{"compound": "interface between Sb and a-ZrO2", "method": "r2SCAN with HSE06 band edges", "remark": "a learned potential made the glass; doubtful", "hole injection barrier [eV]": 3.335}
{"compound": "Hf2PSe2", "space_group": "R-3m", "method": "Ziman's formula (on r2SCAN's electron-phonon coupling, with PBEsol's spin-orbit correction)", "(1/ρ)(dρ/dT) of the phonon-limited resistivity at 300 K in r2SCAN with any SOC correction [% per K]": 0.354}
{"compound": "IrRuCaP2", "space_group": "I-4m2", "system": "recoil-free γ-ray resonance absorption by iridium-193", "method": "DFT (r2SCAN)", "isomeric shift of iridium referred to Ir metal [mm/s]": -0.54}
{"compound": "K3MgBr5", "space_group": "I4/mcm", "method": "hybrid DFT (HSE06)", "calculated minimum direct energy gap [eV]": 4.97, "calculated electronic band gap E_g with SOC included [eV]": 4.74}
{"compound": "VTa2Sr3O9", "space_group": "P-3m1", "method": "r2SCAN+U", "elastic tensor component C11 [GPa]": 284, "elastic tensor component C12 [GPa]": 91.7, "elastic tensor component C13 [GPa]": 104, "elastic tensor component C33 [GPa]": 271, "elastic tensor component C44 [GPa]": 111, "elastic tensor component C14 [GPa]": -20.2}
{"compound": "UCsO3", "space_group": "Pm-3m", "method": "hybrid DFT (HSE06)", "highest U on-site moment magnitude within atom-centered spheres [μ_B]": 0.93}
{"compound": "C12H8BrCuN2", "space_group": "P-1", "method": "r2SCAN+rVV10", "EFG tensor eigenvalue V_zz for Cu [×10²¹ V/m²]": -4.80, "asymmetry parameter of the electric field gradient at Cu": 0.51, "Cu quadrupolar coupling constant C_Q (absolute value) [MHz]": 25.5, "highest NQR transition frequency for Cu [MHz]": 13.3, "EFG tensor eigenvalue V_zz for Br [×10²¹ V/m²]": -12.9, "asymmetry parameter of the electric field gradient at Br": 0.93}
{"compound": "Tl2CuMnBr5", "space_group": "Cmc21", "method": "r2SCAN+U+rVV10", "Bader partial charge averaged over Tl sites [e]": 0.68, "Bader partial charge averaged over Cu sites [e]": 0.51, "Bader partial charge averaged over Mn sites [e]": 1.36, "Bader partial charge averaged over Br sites [e]": -0.65}